Simulation summary

SrTaSbO6 (space group P-31c), electron carriers by HSE06+SOC => absolute Seebeck coefficient S(T = 900 K) at doping level N = 1e+18 cm⁻³ -668 uV/K, absolute Seebeck coefficient S(T = 900 K) at doping level N = 1e+19 cm⁻³ -469 uV/K, absolute Seebeck coefficient S(T = 900 K) at doping level N = 1e+20 cm⁻³ -271 uV/K, absolute Seebeck coefficient S(T = 900 K) at doping level N = 1e+21 cm⁻³ -82 uV/K
B11 ZrAg by r2SCAN => Zr c-axis RMS displacement at 298 K 0.074 angstrom, √⟨u_⊥c²⟩ of Zr at 298 K 0.075 angstrom, Ag c-axis RMS displacement at 298 K 0.086 angstrom, √⟨u_⊥c²⟩ of Ag at 298 K 0.093 angstrom
ThCoBi (space group F-43m) by r²SCAN shifted to the HSE06 gap+SOC => absorption coefficient at 589 nm from direct transitions 60 per μm, theoretical maximum power conversion efficiency of a 0.5 μm thick solar cell from direct absorption 20.1 %
amorphous Fe65B35 by r2SCAN (remark: a learned potential made the glass) => phonon heat capacity Cv(500 K) in the harmonic approximation 0.570 J/(g K), phonon heat capacity Cv(600 K) in the harmonic approximation 0.584 J/(g K)
NaNi(NO3)2 (space group R-3) by HSE06 => highest Ni on-site moment magnitude within atom-centered spheres 1.63 Bohr magnetons, highest N on-site moment magnitude within atom-centered spheres 0.15 Bohr magnetons
Fm-3m NaBr(100) on R-3m RbTmO2(0001) by r²SCAN+rVV10 => ideal work of separation (W_sep) 0.122 J/m^2, minimum atom–atom distance between film and substrate 3.90 angstrom, interface dipole Δ 0.217 eV
SrNiRhAs2 (space group P4/nmm) by r2SCAN => intraband plasma frequency 3.61 eV, root mean square (RMS) electron velocity on the Fermi surface 3.58 ×10⁵ m/s, ρλ 15.5 ×10⁻¹⁶ Ω m², min. plasma freq. 2.54 eV, maximum Drude plasma frequency 4.04 eV, electrical resistivity times electron mean free path (ρ·λ) for transport along the best axis 12.1 ×10⁻¹⁶ Ω m²
wurtzite AlN (space group P63mc), Ge on Al's site next to a vacancy of Al by HSE06 (remark: shallow levels aren't counted) => highest charge state in which the defect is stable 2 e, lowest stable charge state -2 e
Ta5Sb4 (space group I4/m) by r2SCAN => resistivity temperature coefficient α at room temperature 0.35 % per K, volume resistivity at 77 K 8.5 uOhm cm, 8 nm wire resistivity at room temperature along the best of three axes 59 uOhm cm, current-weighted average electron MFP ⟨ℓ⟩ at room temperature 5.9 nm, transport relaxation time τtr (Drude model, 300 K) 12 fs, carrier thermal conductivity at room temperature according to the Wiedemann–Franz law 16 W/(m·K)
AlGaN (Al fraction 0.125)/InAlN (In fraction 0.0625) interface on GaN(0001) by HSE06+SOC (remark: this method failed a lab check: barrier for holes) => valence band offset ΔEv (positive if lower in In0.0625Al0.9375N) 0.426 eV
Zn4B6O12S (space group I-43m), free holes by r²SCAN+SOC (remark: The holes are so heavy that they may hop rather than move in bands, which the calculation assumes) => absolute Seebeck coefficient S(T = 600 K) at doping level N = 1e+18 cm⁻³ 898 uV/K, absolute Seebeck coefficient S(T = 600 K) at doping level N = 1e+19 cm⁻³ 700 uV/K, absolute Seebeck coefficient S(T = 600 K) at doping level N = 1e+20 cm⁻³ 501 uV/K, absolute Seebeck coefficient S(T = 600 K) at doping level N = 1e+21 cm⁻³ 303 uV/K
C11H19N3O3 (space group P1) by r²SCAN+rVV10 => electron density-of-states effective mass 4.7 m₀, effective density of states at the conduction band edge at room temperature 2.6e+20 per cm³, energy offset of the second conduction band from the first 0.20 eV, hole effective mass mp* 11 m₀, hole density-of-states effective mass 9.5 m₀, valence band effective density of states Nv at room temperature 7.3e+20 per cm³
RbSmMo2O8 (space group Pbcn) by r²SCAN shifted to the HSE06 gap (remark: 4f levels left out) => direct absorption onset at α = 1 μm⁻¹ 5.37 eV, theoretical blueshift of the absorption onset from the bandgap 0.26 eV, direct absorption onset at α = 10 μm⁻¹ 5.54 eV, absorption coefficient at 589 nm from direct transitions 0.00 per μm, theoretical maximum power conversion efficiency of a 0.5 μm thick solar cell from direct absorption 0.0 %
RbAgPu2Cl8 (space group P2/m) by r²SCAN+rVV10 => ΔE_hull 99 meV per atom, cohesive energy per atom 3.92 eV/atom, calculated density 4.45 g/cc, energy of formation including the spin-orbit interaction -2.073 eV/atom
CuC2N2O2 (space group P-1) by optB86b-vdW+SOC (remark: not the ground state) => total magnetic moment per atom 0.01 μB per atom
Ni3Cu4Ge2 (space group P-62m) by r2SCAN => average partial charge on nickel by Bader partitioning -0.04 e, average partial charge on copper by Bader partitioning 0.02 e, average partial charge on germanium by Bader partitioning 0.02 e